| formula | space group | case | method | remark | result |
|---|---|---|---|---|---|
| CsTl2Zn2Cl7 | R32, No. 155 | - | r2SCAN+rVV10 | - | calculated least direct gap with spin-orbit coupling 4.04 eV |
| Ti5N2 | C2/c, No. 15 | - | r2SCAN meta-GGA | - | density 4.83 g/cm³; energy above competing phases 30 meV/atom; cohesive energy 5.93 eV/atom; states at Fermi level 0.52 per eV per atom |
| NaPd2Se3 | P-3m1, No. 164 | - | r2SCAN+rVV10 | - | net magnetic moment 0.0 μB/atom |
| LiMnF4 | I41md, No. 109 | - | r2SCAN+U | - | hole mass (in the ab plane) 3.6 m_e; hole mass (along c) 4.5 m_e |
| Y5MgZn4(100) | P4/mmm, No. 123 | terminated by 2 Zn (out of MgZn4) over 5 Y and, on the other side, terminated by MgZn2 (out of MgZn4) over 5 Y | r2SCAN meta-GGA | - | mean surface energy 1.34 J/m²; mean tensile surface stress averaged over directions 0.8 N/m |
| Sc2ZrPd4Si4 | Immm, No. 71 | - | r2SCAN meta-GGA | - | interband ε2 (3 eV) 14; interband ε2 (5 eV) 8.6 |
| Hf6CuTe2 | P-62m | - | PET-OMAD-S (machine-learned potential) | - | formation energy -0.4 eV/atom |
| BaSm2CoO5 | Immm | (100) surface, ending in BaSm2CoO5 over BaSm2CoO5, from the bulk band edges | r2SCAN+U | 4f levels left out | surface ionization energy 3.5 eV |